First-principles data

A neutral arsenic vacancy defect (next to 4 Al) in ordered Ga0.375Al0.625P0.5As0.5 (R3m) (supercell of 48 atoms) was studied in HSE06 (remark: doubtful), where its calculated largest spacing between adjacent energy levels near the Fermi level equals 0.506 eV, its total magnetization of the cell equals 1 μ_B and its largest single-site spin moment (m_max) equals 0.070 μ_B.

Within r2SCAN+rVV10, InSnCl3 (R-3) is found to have a chlorine electric field gradient (V_zz) of 8.98 ×10²¹ V/m², an asymmetry parameter η of the Cl EFG tensor of 0.35, an unsigned quadrupole coupling constant (QCC) of Cl of 17.7 MHz and a highest-frequency Cl NQR line of 9.05 MHz.

The 193Ir Mössbauer spectrum of Co2GaIr (F-43m) was studied in r2SCAN, where its isomer shift (IS) at the Ir site relative to Ir metal equals 0.15 mm/s.

Within r2SCAN, O6SnSrTe (P-31c) is found to have a single-crystal elastic constant C11 of 229 GPa, a single-crystal elastic constant C12 of 109 GPa, a single-crystal elastic constant C13 of 53.5 GPa, a single-crystal elastic constant C33 of 103 GPa, a single-crystal elastic constant C44 of 42.0 GPa and a single-crystal elastic constant C15 of 15.4 GPa.